Computed values

Q: What does r2SCAN meta-GGA give for MoSe2S2 (R-3)?
A: The net magnetization is 0.00 μB/atom.